| Formula | Theory | Remark | Result |
|---|---|---|---|
| Cd0.625Zn0.375Se–Hg0.1875Zn0.5625Cd0.125Mg0.125Se heterointerface on InP(001) | HSE06+SOC | - | CBO (second layer relative to the first layer) 0.00867 eV; VBO (first layer relative to the second layer) -0.0382 eV; calculated bandgap of the first layer 1.62 eV; calculated bandgap of the second layer 1.59 eV |
| Ge0.65625Si0.34375–Ge0.625Si0.375 heterointerface on Si(001) | HSE06+SOC | - | CBO (second layer relative to the first layer) -0.0112 eV; VBO (first layer relative to the second layer) 0.0354 eV; calculated bandgap of the first layer 0.668 eV; calculated bandgap of the second layer 0.693 eV |
| In0.125Ga0.875Sb/Al0.25Ga0.75As0.1875Sb0.8125 on GaSb(001) | HSE06+SOC | - | CBO (second layer relative to the first layer) 0.0678 eV; VBO (first layer relative to the second layer) 0.202 eV; calculated bandgap of the first layer 0.453 eV; calculated bandgap of the second layer 0.723 eV |
| AgSbO3–AgNbO3 heterointerface on SrTiO3(001) | a dielectric-dependent hybrid+SOC | this method failed a lab check: barrier for electrons | CBO (second layer relative to the first layer) 1.37 eV |
| Ga0.25Al0.75Sb–In0.0625Ga0.9375As0.3125Sb0.6875 heterointerface on InAs(001) | HSE06+SOC | - | CBO (second layer relative to the first layer) -0.721 eV; VBO (first layer relative to the second layer) -0.252 eV; calculated bandgap of the first layer 1.313 eV; calculated bandgap of the second layer 0.341 eV |
| β-In0.25Ga1.75O3/β-Ga2O3 on β-Ga2O3(001) | a dielectric-dependent hybrid+SOC | - | CBO (second layer relative to the first layer) 0.168 eV; calculated bandgap of the first layer 4.863 eV; calculated bandgap of the second layer 5.041 eV |
| In0.0625Ga0.9375As0.125P0.875–GaP heterointerface on Al0.8125Ga0.1875P(001) | HSE06+SOC | - | CBO (second layer relative to the first layer) -0.038 eV; VBO (first layer relative to the second layer) 0.107 eV; calculated bandgap of the first layer 2.093 eV; calculated bandgap of the second layer 2.163 eV |
| Hg0.125Mg0.875S0.75Se0.25–Hg0.0625Zn0.25Cd0.6875S0.0625Se0.9375 heterointerface on InP(001) | HSE06+SOC | - | CBO (second layer relative to the first layer) -0.756 eV; VBO (first layer relative to the second layer) -0.822 eV; calculated bandgap of the first layer 2.989 eV; calculated bandgap of the second layer 1.411 eV |
| β-Al0.75Ga1.25O3/β-AlIn0.5Ga0.5O3 on β-Ga2O3(001) | a dielectric-dependent hybrid+SOC | - | CBO (second layer relative to the first layer) -0.455 eV; calculated bandgap of the first layer 5.71 eV; calculated bandgap of the second layer 5.14 eV |
| GaAs/In0.4375Al0.4375Ga0.125As0.3125P0.6875 on GaAs(001) | HSE06+SOC | - | CBO (second layer relative to the first layer) 0.247 eV; VBO (first layer relative to the second layer) 0.483 eV; calculated bandgap of the first layer 1.304 eV; calculated bandgap of the second layer 2.034 eV |
| Al0.75In0.25N–AlN heterointerface on GaN(0001) | HSE06+SOC | - | CBO (second layer relative to the first layer) 1.260 eV; calculated bandgap of the first layer 3.569 eV; calculated bandgap of the second layer 5.080 eV |
| LaAl0.25Y0.75O3/BaZrO3 on BaZrO3(001) | a dielectric-dependent hybrid+SOC | this method failed a lab check: barrier for electrons | CBO (second layer relative to the first layer) -1.511 eV |
| MgSe0.125S0.875–Cd0.0625Mg0.9375S0.5625Se0.4375 heterointerface on GaAs(001) | HSE06+SOC | - | CBO (second layer relative to the first layer) -0.182 eV; VBO (first layer relative to the second layer) -0.434 eV; calculated bandgap of the first layer 4.234 eV; calculated bandgap of the second layer 3.619 eV |
| Ge0.71875Si0.28125–Ge heterointerface on Ge0.90625Sn0.09375(001) | HSE06+SOC | - | CBO (second layer relative to the first layer) 0.118 eV; VBO (first layer relative to the second layer) -0.144 eV; calculated bandgap of the first layer 0.533 eV; calculated bandgap of the second layer 0.506 eV |
| AlP–Al0.5Ga0.5As0.5P0.5 heterointerface on GaP(001) | HSE06+SOC | - | CBO (second layer relative to the first layer) 0.336 eV; VBO (first layer relative to the second layer) -0.698 eV; calculated bandgap of the first layer 2.204 eV; calculated bandgap of the second layer 1.843 eV |
| GaAs–In0.0625Al0.9375As0.9375P0.0625 heterointerface on GaAs(001) | HSE06+SOC | - | CBO (second layer relative to the first layer) 0.101 eV; VBO (first layer relative to the second layer) 0.527 eV; calculated bandgap of the first layer 1.304 eV; calculated bandgap of the second layer 1.932 eV |